RbZr₂N₃ in #164 / DFT-HSE06 / magnetic moment 0.00 μB/formula unit
Ti₆AlGe in #123 / DFT-r2SCAN / magnetic moment 0.00 μB/formula unit
Sr₂GeAs₂ in #26 / r2SCANh / total magnetic moment per formula unit 0.00 μB
Mn2TiS4 in C2/m / DFT-PBEsol (remark: other calculations of this phase find no net moment) / magnetic moment 5.60 μB/formula unit